Computed values

According to PBE+D3(BJ), a two-dimensional (2D) nanosheet of Ti₂S₂Se in P-3m1 (1L nanosheet) has a cleavage energy of 0.43 J/m².
According to r2SCAN+rVV10, Sn₂ZrO₆ in P-31m has a cell volume per atom of 12.1 Å3/atom.
At the PBEsol level, a neutral native H interstitial (Hᵢ) in alpha-LiH₂N in I-4 (simulation box of 64 atoms) shows a largest displacement of a host atom of 0.719 Å.
At the r²SCAN level, Al₃GdC₃ in P6₃/mmc shows a density ρ of 5.13 g/cm³, an energy above the lowest-energy combination of other phases of -83 meV per atom, a cohesive energy of the solid of 5.76 eV atom⁻¹ and a DOS at E_F of 0.02 per eV per atom.
At the G0W0 with spin-orbit coupling level, CsLiN₆ in P2₁/m shows a calculated band gap of 7.60 eV.
At the r2SCAN+rVV10 level, KNi2S2 in I4/mmm (remark: the magnetic order is undecided) shows a magnetic moment per atom of 0.54 Bohr magnetons per atom.
According to r²SCAN, TiMgLi₂O₄ in P2/c has a density ρ of 3.51 g/cm³, an energy above the lowest-energy combination of other phases of -4 meV per atom and a cohesive energy of the solid of 5.51 eV atom⁻¹.
According to isotropic Eliashberg theory in PBEsol, Nb4Hg in I4/mmm has a T_c (isotropic Migdal–Eliashberg) of 7.7 K.
According to r2SCAN, for the best-conducting or the mean polarisation, Sc₂CaB₆ in P6/mmm has an energy of the lowest-lying plasmon mode for the most conducting or the mean polarization of 18.84 eV.
At the r2SCAN with spin-orbit coupling level, BiTlSeI₂ in P2₁/m shows an E_g (r2SCAN+SOC) of 0.89 eV.
At the r2SCAN+rVV10 level, Bi₂NaK in P4/mmm shows a charge-current spin polarization P_j (majority spin positive) of 0.0 %.
At the r2SCAN+rVV10 level, SnCl2 in Pmc21 shows a magnetic moment per atom of 0.00 Bohr magnetons per atom.